First-principles data

## CaRuBN (space group P4/nmm, #129)
r²SCAN results
volume of the unit cell (8 atoms): 103.3 Å³

## CsKS2 (space group Imm2, #44)
r²SCAN+D3(BJ) results
volume of the unit cell (8 atoms): 301.9 Å³

## Ga3NAs2 (space group P3m1, #156)
PET-MAD-S 1.6 (machine-learned potential) results
cell volume: 112.8 Å³
number of atoms in the cell: 6
volume per atom: 18.79 Å³

## InAlO3 (space group R3c)
SevenNet-l3i5 (machine-learned potential) results
unit cell volume (hexagonal axes): 316.8 Å³
number of atoms in the cell: 30
volume per atom: 10.56 Å³